First-principles data

Q: What does r2SCAN meta-GGA give for the Co_Ru + Ru_Co antisite pair in CoRu<sub>7</sub> intermetallic (P-6m2) (charge: 0)?
A: The energy to exchange two nearby atoms is -0.18 eV.

Task: estimate the r2SCAN+rVV10 result for strontium gold germanide (SrAuGe<sub>2</sub>) (Cmcm) (under biaxial strain of +2% in the (001) plane).
Answer: calculated band gap 0.00 eV

Q: What does mBEEF give for SnGeSeTe (R3m) (under biaxial strain of +1% in the (10-10) plane)?
A: The energy relative to the unstrained cell is 0.828 meV/atom and the mean in-plane stress, positive in tension is 0.620 GPa.

Task: estimate the DD-RSH-CAM result for a H interstitial defect (H<sub>i</sub>) in magnesium zinc nitride (MgZn<sub>2</sub>N<sub>2</sub>) (P-3m1).
Answer: transition level above valence band (+1/0) 1.62 eV and transition level below conduction band (+1/0) 0.00 eV

Q: What does r2SCAN+rVV10 give for a neutral Ga-site vacancy (VGa) in defect chalcopyrite ZnGa<sub>2</sub>Te<sub>4</sub> (Wyckoff 2c, x = 0, y = 0.5, z = 0.25, gallium-rich)?
A: The defect formation energy is 2.33 eV.

Q: What does r2SCAN meta-GGA give for Tm(SeO<sub>3</sub>)F (P2<sub>1</sub>/c) (remark: 4f levels left out)?
A: The energy above hull is 0.0 meV/atom and the density is 6.74 g/cm³.

Q: What does r2SCAN meta-GGA give for the GaN (10-10)/NbB interface?
A: The interface energy is 1.93 J/m².

Q: What does r2SCAN+rVV10 give for NaZrBr4 (P2/m)?
A: The hole density of states mass is 6.2 m_e and the effective density of valence states at 300 K is 3.9e+20 per cm³.

Task: estimate the r2SCAN shifted to the HSE06 gap result for MgBe2TeO6 (C2/c).
Answer: onset of direct absorption at 1 per μm 5.04 eV, calculated onset above band gap 0.70 eV, onset of direct absorption at 10 per μm 5.80 eV, direct absorption at 589 nm 0.00 per μm and efficiency of an ideal solar cell 0.5 μm thick by direct absorption 0.0 %

Task: estimate the rev-vdW-DF2 result for a neutral W-site vacancy (VW) (site 1 of 2) in tantalum niobium tungsten sulfide (TaNbW<sub>2</sub>S<sub>8</sub>) (P3m1) (calculated in a cell of 36 atoms).
Answer: density of states within about 0.4 eV of the Fermi level 0.416 states/eV per atom

Q: What does r2SCAN+rVV10 give for Sb<sub>58</sub>Te<sub>20</sub>Se<sub>22</sub> glass (at.%) (remark: a learned potential made the glass)?
A: The density is 5.813 g/cm³, the Young's modulus is 24.668 GPa, the mean coordination is 2.740, the mean bond length is 2.820 Å and the formation energy is -0.016 eV/atom.

Q: What does r2SCAN+rVV10 give for Pm-3m YMg(111) on Fm-3m ZrO2(111) (remark: this method failed a lab check: work of separation)?
A: The work of separation is 1.34 J/m².

Q: What does HISS give for V<sub>3</sub>Cu<sub>2</sub> intermetallic (I4/mmm) (under 6 GPa pressure)?
A: The volume is 12.1 Å³/atom.

Q: What does HSE06 hybrid DFT give for a Ru interstitial defect (Ru<sub>i</sub>) in alpha-AlF<sub>3</sub> (remark: further charges may be stable)?
A: The transition level above valence band (+1/0) is 7.07 eV, the transition level below conduction band (+1/0) is 3.45 eV, the transition level above valence band (0/-1) is 8.50 eV, the transition level below conduction band (0/-1) is 2.03 eV, the transition level above valence band (-1/-2) is 9.70 eV and the transition level below conduction band (-1/-2) is 0.82 eV.

Q: What does SevenNet-0 (machine-learned potential) give for Rb<sub>2</sub>ScSbTe<sub>4</sub> (P2/m)?
A: The energy of formation is -0.92 eV/atom.

Task: estimate the AM05 result for α-WC.
Answer: lowest optical phonon at the zone centre (negative if imaginary) 608.0 cm⁻¹

Task: estimate the r2SCAN meta-GGA result for Sr<sub>5</sub>Pd<sub>3</sub> intermetallic (I4/mcm).
Answer: colour CIELAB (L*) 75, colour CIELAB (a*) 3, colour CIELAB (b*) 2 and colour CIELAB (C*) 4

Q: What does r2SCAN meta-GGA give for BaAl2Ge2O8 (C2/c)?
A: The bulk modulus is 80 GPa.

Task: estimate the r2SCAN+D3(BJ)-ATM result for Zn<sub>2</sub>Hg<sub>2</sub>SSe<sub>2</sub>Te (Pmm2).
Answer: volume 26.1 Å³/atom

Q: What does r2SCAN meta-GGA give for Zr4AuC2P (P-6m2)?
A: The energy of formation is -1.00 eV/atom.

Q: What does HSE06+D3 give for C<sub>10</sub>H<sub>7</sub>F<sub>2</sub>N<sub>3</sub>O (P-1) (under 0.5 GPa pressure) (remark: doubtful)?
A: The hole mass (harmonic mean over directions) is 2.267 m_e.

Q: What does r2SCAN meta-GGA give for Ni<sub>4</sub>AuZn<sub>5</sub> intermetallic (P4/mmm)?
A: The interband ε2 (3 eV) is 9.0 and the interband ε2 (5 eV) is 7.7.

Q: What does DFT-LDA give for Cs<sub>2</sub>KOI (P4/mmm)?
A: The bulk modulus is 25 GPa.

Q: What does r2SCAN+rVV10 give for Cr2S2IBr (Pmm2)?
A: The electron mass within layers is 0.48 m_e, the electron density of states mass is 2.8 m_e, the effective density of conduction states at 300 K is 1.2e+20 per cm³, the distance to the next conduction band of its spin is 0.01 eV, the distance to the conduction bottom of the other spin is 1.05 eV and the hole mass is 1.3 m_e.